Simulation summary

orthorhombic potassium niobium oxide / AM05 / cell volume: 129.0 Å³ / number of formula units Z: 2
Y5Sn (Cmmm) / r2SCAN / volume of the unit cell: 363.8 Å³ / number of atoms in the cell: 12 / volume per atom: 30.32 Å³
CsKCu2Cd2S4 (Cmm2) / PET-OMAD-S (machine-learned potential) / unit cell volume: 497.7 Å³ / number of formula units Z: 2
RbReF5 (P4/mmm) / r2SCAN+rVV10 / volume of the unit cell: 128.7 Å³ / number of atoms in the cell: 7
ScRhH3 (Imma) / r2SCAN / volume of the conventional unit cell (20 atoms): 174.0 Å³
In5P2As3 (I-4m2) / HSE06 / volume of the unit cell: 545.6 Å³ / number of formula units Z: 2
AgMn2GaTe4 (I-42m) / MACE-MPA-0 (machine-learned potential) (remark: not the ground state) / unit cell volume (Z = 2): 514.6 Å³
W3Mo2S5Se5 (Cm) / MACE-MPA-0+D3(BJ) (machine-learned potential) / cell volume V: 568.2 Å³ / number of atoms in the cell: 30
In2S (Cmcm) / PBEsol / volume of the unit cell (12 atoms): 286.3 Å³ / volume per atom: 23.86 Å³
NaScAs2O7 (C2) / PBEsol / conventional cell volume: 290.3 Å³ / number of formula units Z: 2 / volume per atom: 13.20 Å³
ErSH (P-6m2) / PBEsol / cell volume (3 atoms): 42.41 Å³
calcium ferrite (CaFe2O4) (P1) / r2SCAN / cell volume V (42 atoms): 535.5 Å³
Sc2Re (I4/mmm) / r2SCAN / unit cell volume (Z = 2): 122.1 Å³
PbMoF6 (R-3) / HSE06 / cell volume (hexagonal axes, Z = 3): 497.7 Å³ / volume per atom: 20.74 Å³
Be3Cd2Si5P10 (C2) / PBE / cell volume: 748.0 Å³ / number of formula units Z: 2
LuMg2 Laves phase / r2SCAN / unit-cell volume: 296.6 Å³ / number of formula units Z: 4 / volume per atom: 24.72 Å³
Be3Hg3S4Se2 (P3m1) / r2SCAN / unit cell volume (Z = 1): 247.6 Å³
Mg16CoAl12 (Cm) / r2SCAN / unit cell volume: 1111 Å³ / number of atoms in the cell: 58 / volume per atom: 19.16 Å³
NiAl2 (Immm) / PBEsol / volume of the conventional unit cell: 78.87 Å³ / number of atoms in the cell: 6 / volume per atom: 13.14 Å³
TcAs (P213) / r2SCAN / volume of the unit cell: 122.7 Å³ / number of atoms in the cell: 8 / volume per atom: 15.34 Å³
LiPaN2 (Fm-3m) / r2SCAN+rVV10 / cell volume V (16 atoms): 170.7 Å³
lead(IV) sulfide (PbS2) (Fd-3m) / HSE06 / volume of the unit cell (Z = 16): 1259 Å³
HgZn4S3Te2 (Imm2) / Stillinger-Weber (force field) / cell volume V: 483.7 Å³ / number of formula units Z: 2 / volume per atom: 24.19 Å³
2H-copper indium oxide / PBE / unit-cell volume: 114.2 Å³ / number of atoms in the cell: 8 / volume per atom: 14.28 Å³